DFT results

When Rh4Sc (space group I4/m, #87) is calculated with r2SCAN, the energy above hull is 90 meV/atom, the cohesive energy is 5.60 eV/atom, the states at Fermi level is 0.99 per eV per atom, the unenhanced Sommerfeld coefficient is 11.65 mJ/(mol K²) and the density is 10.32 g/cm³. We ran PBEsol+DMFT on a two-dimensional structure of Sn2VS6 (space group R-3, #148) (2 layers) and found that its electronic heat capacity coefficient γ is 10.062 mJ/(mol K²). When a-Co0.89Zr0.11 is calculated with r2SCAN (remark: a learned potential made the glass; some cells are partly ordered), the vibrational entropy at 300 K is 3.72 k_B per atom and the zero-point energy is 34.7 meV/atom. When NpRh2Ge2 (space group I4/mmm) is calculated with r2SCAN, the energy above hull is 0.0 meV/atom, the cohesive energy is 5.43 eV/atom, the states at Fermi level is 0.45 per eV per atom, the unenhanced Sommerfeld coefficient is 5.35 mJ/(mol K²), the density is 10.91 g/cm³ and the formation energy with spin-orbit coupling is -0.796 eV/atom. We ran r2SCAN on LaIr3B2 (space group P6/mmm) and found that its energy above hull is 41 meV/atom, its cohesive energy is 6.99 eV/atom, its states at Fermi level is 0.31 per eV per atom, its unenhanced Sommerfeld coefficient is 4.38 mJ/(mol K²), its density is 14.7 g/cm³ and its formation energy with spin-orbit coupling is -0.686 eV/atom. When ordered Mg0.5Cd0.5Se (space group P-4m2, #115) is calculated with r2SCAN, the mean linear thermal expansion coefficient at 300 K is 5.034 10⁻⁶/K, the mean Grüneisen parameter at 300 K is 0.543, the heat capacity at constant pressure at 300 K is 47.12 J/(mol K) and the entropy at 298.15 K is 74.82 J/(mol K). We ran r2SCAN on Rh5MnTi6 (space group Cmmm, #65) and found that its energy above hull is 38 meV/atom, its cohesive energy is 5.58 eV/atom, its states at Fermi level is 0.99 per eV per atom, its unenhanced Sommerfeld coefficient is 28.0 mJ/(mol K²) and its density is 8.21 g/cm³. When LaPd2BiAs (space group P4/nmm) is calculated with r2SCAN, the energy above hull is 97 meV/atom, the cohesive energy is 4.32 eV/atom, the states at Fermi level is 0.33 per eV per atom, the unenhanced Sommerfeld coefficient is 3.90 mJ/(mol K²), the density is 9.47 g/cm³ and the formation energy with spin-orbit coupling is -0.835 eV/atom. We ran r2SCAN on Ga2NbZr2 (space group P4/mbm, #127) and found that its energy above hull is 50 meV/atom, its cohesive energy is 5.25 eV/atom, its states at Fermi level is 0.73 per eV per atom, its unenhanced Sommerfeld coefficient is 8.55 mJ/(mol K²) and its density is 7.28 g/cm³. We ran r2SCAN on Zr2WRu5B2 (space group P4/mbm) and found that its energy above hull is 0.0 meV/atom, its cohesive energy is 6.94 eV/atom, its states at Fermi level is 0.22 per eV per atom, its unenhanced Sommerfeld coefficient is 5.1 mJ/(mol K²), its density is 10.89 g/cm³ and its formation energy with spin-orbit coupling is -0.620 eV/atom. When W4TiTa (space group C2/m, #12) (-1.6% uniaxial strain along [010]) is calculated with PBEsol+DMFT, the electronic heat capacity coefficient γ is 9.312 mJ/(mol K²). We ran PBEsol+DMFT on VRe2Se5Te (space group Cm, #8) and found that its electronic heat capacity coefficient γ is 13.329 mJ/(mol K²). When Co4Cu3AgO12 (space group Im-3, #204) is calculated with r2SCAN+U, the states at Fermi level is 0.53 per eV per atom, the unenhanced Sommerfeld coefficient is 25.2 mJ/(mol K²) and the density is 6.76 g/cm³. We ran r2SCAN on SrNiGa3 (space group Cmcm) and found that its energy above hull is 57 meV/atom, its cohesive energy is 3.47 eV/atom, its states at Fermi level is 0.31 per eV per atom, its unenhanced Sommerfeld coefficient is 3.65 mJ/(mol K²) and its density is 6.24 g/cm³. When Cu2LuLaO6 (space group R32, #155) is calculated with PBEsol+DMFT, the electronic heat capacity coefficient γ is 5.66 mJ/(mol K²). We ran PBEsol+DMFT on AlNi5 (space group Pmmn, #59) and found that its electronic heat capacity coefficient γ is 38.040 mJ/(mol K²). When Cu7In (space group Fm-3m) is calculated with r2SCAN, the energy above hull is 57 meV/atom, the cohesive energy is 3.67 eV/atom, the states at Fermi level is 0.28 per eV per atom, the unenhanced Sommerfeld coefficient is 5.28 mJ/(mol K²) and the density is 9.16 g/cm³. When the AgRhTe4 (100) surface (space group P2/m, #10) (10.2 Å film) is calculated with PBEsol+DMFT, the electronic heat capacity coefficient γ is 5.988 mJ/(mol K²). When Ni7Mn2Y3 (space group R-3m, #166) is calculated with r2SCAN, the energy above hull is 0.0 meV/atom, the cohesive energy is 4.63 eV/atom, the states at Fermi level is 0.55 per eV per atom, the unenhanced Sommerfeld coefficient is 15.5 mJ/(mol K²) and the density is 7.31 g/cm³. When Pd2GeSb (space group P2_1/c, #14) is calculated with r2SCAN, the energy above hull is 46 meV/atom, the cohesive energy is 4.04 eV/atom, the states at Fermi level is 0.37 per eV per atom, the unenhanced Sommerfeld coefficient is 3.48 mJ/(mol K²), the density is 9.16 g/cm³ and the formation energy with spin-orbit coupling is -0.378 eV/atom. We ran r2SCAN on Ga2Pt2NiFeTi2 (space group P-4m2, #115) and found that its energy above hull is 43 meV/atom, its cohesive energy is 5.14 eV/atom, its states at Fermi level is 0.48 per eV per atom, its unenhanced Sommerfeld coefficient is 9.12 mJ/(mol K²), its density is 11 g/cm³ and its formation energy with spin-orbit coupling is -0.666 eV/atom. When Pd6Ca2GeB (space group R-3m, #166) is calculated with r2SCAN, the energy above hull is 52 meV/atom, the cohesive energy is 4.53 eV/atom, the states at Fermi level is 0.36 per eV per atom, the unenhanced Sommerfeld coefficient is 8.6 mJ/(mol K²) and the density is 7.57 g/cm³. We ran PBEsol+DMFT on Co5CuIn6 (space group Cmmm) and found that its electronic heat capacity coefficient γ is 51.47 mJ/(mol K²). When monoclinic Sc2O3 is calculated with r2SCAN, the isochoric heat capacity (50 K) is 7.5 J/(mol K), the isochoric heat capacity (100 K) is 30.5 J/(mol K), the isochoric heat capacity (200 K) is 72.5 J/(mol K), the isochoric heat capacity (298 K) is 94.5 J/(mol K), the isochoric heat capacity (600 K) is 115.5 J/(mol K) and the isochoric heat capacity (1000 K) is 121.5 J/(mol K). Measurements on Sc2O3 (cubic, Ia-3) find a heat capacity of 94 J/(mol K).